formula & space group & functional & result \\
\hline
Ba2PtO4 & I4/mmm & r2SCAN & platinum site moment 0.10 Bohr magnetons \\
MnFeCo2 & P4/mmm & r2SCAN & manganese site moment 3.12 Bohr magnetons; iron site moment 3.02 Bohr magnetons; cobalt site moment 1.69 Bohr magnetons \\